First-principles data

crystal	symmetry	method	energy above hull [meV/atom]	cohesive energy [eV/atom]	states at Fermi level [per eV per atom]	unenhanced Sommerfeld coefficient [mJ/(mol K²)]	density [g/cm³]
orthorhombic Ag₅Ca₁₂Mg	Immm, no. 71	r2SCAN meta-GGA	19	2.47	0.84	35.5	3.00